Simulation summary

| compound | space group | method | result |
|---|---|---|---|
| YZr2N3 | I4/mmm | r²SCAN | resistivity at 300 K (a) 21 μΩ cm; resistivity at 300 K (c) 26 μΩ cm |
| tetragonal Hf₂Si | I4/mcm, no. 140 | PBEsol + SOC | resistivity at 300 K (a) 35 μΩ cm; resistivity at 300 K (c) 14 μΩ cm |
| trigonal HfZr₂C₃ | P3̄m1, no. 164 | r²SCAN | resistivity at 300 K (a) 16 μΩ cm; resistivity at 300 K (c) 16 μΩ cm |
| orthorhombic LaNi₂In | Pmma, no. 51 | r²SCAN | resistivity at 300 K (a) 30 μΩ cm; resistivity at 300 K (b) 29 μΩ cm; resistivity at 300 K (c) 44 μΩ cm |